PbFCl-type EuOCl (P4/nmm) by PBEsol -> PBEsol energy gap between non-f states at the valency found in the Hubbard-I limit 4.9 eV